Computed values

Ca3YTi4O12 (Pm) | r²SCAN+U | compression modulus 188 GPa